r²SCAN predicts that crystalline NbTaN2 on amorphous ZrO2 with 4.5 O/nm² between them (remark: a learned potential made the glass; this method failed its lab check) has an effective gate work function φ_m,eff of 4.594 eV.

r²SCAN gives Zn3Ta on amorphous HfO2 (remark: a learned potential made the glass; this method failed a lab check: effective work function on HfO₂) an effective gate work function φ_m,eff of 3.788 eV.

r²SCAN predicts that the MnW/a-Al2O3 interface (remark: a learned potential made the glass; this method failed a lab check: effective work function on HfO₂) has an effective gate work function φ_m,eff of 4.09 eV.

r²SCAN predicts that Al3Hf on amorphous ZrO2 (remark: a learned potential made the glass; this method failed a lab check: effective work function on HfO₂) has an effective gate work function φ_m,eff of 3.69 eV.